crystal, space group, theory, result
CsCdBr3, P6_3/mmc, PET-OMat-S (machine-learned potential), cell volume V 375.5 Å³; number of formula units Z 2
V2N, Pnnm, r²SCAN, cell volume V (Z = 2) 61.86 Å³